Simulation summary

HSE06 run on hexagonal perovskite rubidium cobalt trichloride finished: volume of the unit cell (Z = 2) = 265.7 Å³, volume per atom = 26.57 Å³
PET-OMat-S (machine-learned potential) run on Cd2SnPbPSb3 in P1 finished: volume of the conventional unit cell (8 atoms) = 274.4 Å³
HSE06 run on trigonal InHgTlCl6 in P312, No. 149 finished: unit cell volume = 285.8 Å³, number of atoms in the cell = 9
PET-OMat-S (machine-learned potential) run on tetragonal Ga4Ni5Mn in P4/mmm, No. 123 finished: volume of the unit cell (10 atoms) = 123.4 Å³
PET-OMAD-S (machine-learned potential) run on hexagonal sodium bismuthide in P6_3/mmc, No. 194 finished: cell volume V = 245.0 Å³, number of atoms in the cell = 8
PET-MAD-S 1.6 (machine-learned potential) run on rhombohedral ordered InAs0.75Sb0.25 in R3m, No. 160 finished: unit cell volume (hexagonal axes, 24 atoms) = 718.9 Å³, volume per atom = 29.95 Å³
PBEsol run on trigonal ZnCd5S5Te in P3m1, No. 156 finished: unit-cell volume (12 atoms) = 303.2 Å³
LDA run on hexagonal SnIn2CdO6 in P-6m2, No. 187 finished: cell volume V = 132.7 Å³, number of formula units Z = 1
MS-B86bl run on hexagonal AlNaAsH in P6_3mc, No. 186 finished: unit cell volume (Z = 2) = 156.0 Å³
rev-vdW-DF2 run on tetragonal NiPt2Fe in P4/mmm, No. 123 finished: cell volume V (4 atoms) = 53.98 Å³
r²SCAN run on triclinic ordered Sn0.25Si0.25Ge0.5O2 in P-1, No. 2 finished: cell volume = 115.1 Å³, number of atoms in the cell = 12
PET-OMAD-S (machine-learned potential) run on tetragonal ZnAg4Sc5 in P4/mmm, No. 123 finished: cell volume V (10 atoms) = 190.4 Å³
PET-MAD-S 1.6 (machine-learned potential) run on monoclinic Ga7AlAs4Sb4 in Pm, No. 6 finished: unit cell volume = 413.1 Å³, number of formula units Z = 1
MACE-MPA-0+D3(BJ) (machine-learned potential) run on monoclinic InCdRbI4Br2 in C2, No. 5 finished: unit-cell volume (18 atoms) = 729.4 Å³, volume per atom = 40.52 Å³
r²SCAN run on hexagonal Ni6TaZr in P-6m2, No. 187 finished: cell volume = 98.88 Å³, number of atoms in the cell = 8
PBE0 run on NaV2O5 in Pmmn finished: unit cell volume = 200.5 Å³, number of formula units Z = 2
MACE-MPA-0 (machine-learned potential) run on KInSn2O6 in P4/mmm finished: cell volume = 134.9 Å³, number of atoms in the cell = 10
SevenNet-l3i5 (machine-learned potential) run on YNi3Cu2 in P6/mmm finished: unit cell volume (Z = 1) = 84.34 Å³, volume per atom = 14.06 Å³
r²SCAN run on orthorhombic GaIn2Sb3 in Imm2, No. 44 finished: unit cell volume (12 atoms) = 396.0 Å³
PBE+U run on monoclinic CoRuLi4O6 in C2, No. 5 finished: unit-cell volume (Z = 2) = 209.3 Å³
MACE-MPA-0 (machine-learned potential) run on trigonal AlScN2 in P3m1, No. 156 finished: volume of the conventional unit cell = 49.73 Å³, number of formula units Z = 1
PBE+D3(BJ) run on W2S3Se in P3m1 finished: unit cell volume (6 atoms) = 107.7 Å³, volume per atom = 17.96 Å³
r²SCAN run on hexagonal SnAu4Y in P6/mmm, No. 191 finished: unit cell volume = 124.4 Å³, number of formula units Z = 1
r²SCAN run on monoclinic Ag4TeO8S in Cc, No. 9 finished: unit cell volume (Z = 4) = 767.2 Å³, volume per atom = 13.70 Å³
r2SCAN+D3(BJ)-ATM run on rhombohedral Al5N4 in R-3m, No. 166 finished: conventional cell volume (hexagonal axes) = 244.4 Å³, number of atoms in the cell = 27, volume per atom = 9.051 Å³
r2SCAN+rVV10 run on NaCuTe in P4/nmm finished: unit cell volume = 132.5 Å³, number of formula units Z = 2
rev-vdW-DF2 run on CsZr3Te2 in Cmcm finished: cell volume (24 atoms) = 685.7 Å³
r2SCAN+rVV10 run on monoclinic Ga5As3Te3 in Cm, No. 8 finished: conventional cell volume = 572.7 Å³, number of formula units Z = 2
r²SCAN run on tetragonal GaMoRh2 in P4/mmm, No. 123 finished: unit-cell volume (4 atoms) = 55.96 Å³
PET-OMAD-S (machine-learned potential) run on monoclinic AlIn2P2Sb in Cm, No. 8 finished: cell volume V = 315.7 Å³, number of formula units Z = 2
r²SCAN run on hexagonal Zn6SrBa2 in P6/mmm, No. 191 finished: cell volume (9 atoms) = 245.2 Å³
r2SCAN+rVV10 run on trigonal PbSi2CGe2 in P3m1, No. 156 finished: unit cell volume = 121.2 Å³, number of atoms in the cell = 6